Computed values

| Crystal | Symmetry | Functional | Result |
|---|---|---|---|
| ZrTi2Pd4As4 | Pm | r2SCAN | elastic constant (C44) 56.5 GPa; elastic constant (C55) 54.1 GPa; elastic constant (C66) 67.5 GPa; elastic constant (C15) 3.1 GPa; elastic constant (C25) -1.6 GPa; elastic constant (C35) 5.7 GPa |
| monoclinic TaNi4Ga | #12 | r2SCAN | elastic constant (C46) -29.1 GPa |
| C24H16Cd2N14O6 | P-1 | r²SCAN+rVV10 | elastic constant (C11) 32.3 GPa; elastic constant (C12) 14.8 GPa; elastic constant (C13) 10.2 GPa; elastic constant (C22) 33.7 GPa; elastic constant (C23) 6.3 GPa; elastic constant (C33) 28.9 GPa |
| monoclinic Bi3ScSe6 | #11 | r²SCAN+rVV10 | elastic constant (C46) 5.6 GPa |
| triclinic Mn2F7 | #2 | r²SCAN+U+rVV10 | elastic constant (C45) 2.3 GPa; elastic constant (C46) -0.9 GPa; elastic constant (C56) -0.4 GPa |
| monoclinic SrRu(PO4)2 | #12 | r2SCAN | elastic constant (C44) 58.9 GPa; elastic constant (C55) 44.0 GPa; elastic constant (C66) 47.3 GPa; elastic constant (C15) -19.9 GPa; elastic constant (C25) -22.7 GPa; elastic constant (C35) -13.0 GPa |
| tetragonal Ti12PtAl3 | #123 | r2SCAN | elastic constant (C11) 157 GPa; elastic constant (C12) 91.2 GPa; elastic constant (C13) 97.4 GPa; elastic constant (C33) 158 GPa; elastic constant (C44) 60.4 GPa; elastic constant (C66) 77.1 GPa |
| orthorhombic YFeC2 | #38 | r2SCAN | elastic constant (C44) 120 GPa; elastic constant (C55) 70.6 GPa; elastic constant (C66) 77.4 GPa |